Simulation summary

InRhBa (No. 62) was studied in r2SCAN, where its plasma frequency equals 3.29 eV, its rms Fermi velocity equals 4.52 ×10⁵ m/s, its resistivity times mean free path equals 21.5 ×10⁻¹⁶ Ω m², its lowest plasma frequency equals 3.03 eV, its highest plasma frequency equals 3.71 eV and its resistivity times mean free path along best axis equals 16.9 ×10⁻¹⁶ Ω m².